DFT results

Task: estimate the hybrid DFT (HSE06) result for the Sr(Hf)–Mg(Hf) complex in ordered Hf0.5Zr0.5O2 (space group Pc) (atomically ordered alloy).
Answer: binding energy (positive if they attract) (Mg_Hf(-2) + Sr_Hf(-2) → Mg_Hf–Sr_Hf(-4)) -0.46 eV

Q: What does DFT (PBEsol) give for Eu2CuAu3Pb4 (space group C222)?
A: The volume is 25.6 Å³/atom.

Q: What does DFT (PBEsol) give for MoIr2Zn (space group P4/mmm) (remark: without LO-TO splitting)?
A: The highest zone-center phonon frequency is 239 cm-1.

Q: What does DFT (r2SCAN) give for La4Sc (space group I4/mmm)?
A: The permittivity at 633 nm (ε1) is -11 and the permittivity at 633 nm (ε2) is 23.

Q: What does DFT (r2SCAN) give for V4GaGeN2 (space group P-6m2)?
A: The unscreened plasma energy of free electrons is 3.89 eV, the least unscreened plasma energy over polarisations is 2.62 eV, the lowest plasmon is 16.83 eV, the plasmonic quality −ε1/ε2 at 633 nm is 0.03, the sunlight absorbed by an opaque piece is 41 % and the daylight through a 10 nm film is 28 %.

Task: estimate the r2SCAN+U+rVV10 result for Sn2VI6 (space group C2/m).
Answer: electron mass (along b) 0.67 m_e, electron mass (at 14° from [101]) 1.2 m_e and electron mass (at 11° from [10−1]) 4.3 m_e

Task: estimate the hybrid DFT (HSE06) result for Cr3Ta8O24 (space group Pmm2).
Answer: calculated band gap 0.00 eV

Q: What does r2SCAN+rVV10 give for C6H4Cl2CuN2 (space group P21/c)?
A: The electrons per atom (filled shells, Cu 3d) is 9.3, the band centre from the valence band top (filled shells, Cu 3d) is -2.15 eV, the electrons per atom (filled shells, C 2p) is 2.6, the band centre from the valence band top (filled shells, C 2p) is -5.30 eV, the electrons per atom (filled shells, N 2p) is 3.3 and the band centre from the valence band top (filled shells, N 2p) is -3.99 eV.

Task: estimate the DFT (r2SCAN) result for NiAuSn2 (space group P-3m1) (remark: metallic, and in good metals electrons carry most of the heat).
Answer: electronic thermal conductivity by Wiedemann Franz at 300 K 68 W/(m K), bulk over shear modulus 2.75, longitudinal sound speed 3.95 km/s, transverse sound speed 1.95 km/s, mean sound speed 2.19 km/s, Debye temperature 242 K and minimum lattice thermal conductivity 0.60 W/(m K)

Q: What does DD-PBE0 give for In2O2ClBr (space group Pmm2) (on the lattice of Tl2O2ClBr)?
A: The calculated band gap is 4.15 eV.

Q: What does DD-RSH-CAM give for the point defect Zn(Te) in ZnBe3Te4 (space group P-43m)?
A: The transition level above valence band (+2/+1) is 0.81 eV, the transition level below conduction band (+2/+1) is 2.20 eV, the transition level above valence band (+1/0) is 1.46 eV, the transition level below conduction band (+1/0) is 1.54 eV, the transition level above valence band (0/-1) is 1.76 eV and the transition level below conduction band (0/-1) is 1.25 eV.

Q: What does r2SCAN+U give for BaLaCrO4 (space group I4mm) (300 K)?
A: The lattice thermal conductivity is 4.0 W/(m K), the isotopically pure lattice thermal conductivity is 4.0 W/(m K), the lattice thermal conductivity in 100 nm grains is 2.8 W/(m K), the lattice thermal diffusivity is 1.7 mm²/s, the isochoric heat capacity is 2.43 MJ/(m³ K) and the heat capacity weighted anharmonic linewidth percent of frequency is 3.7.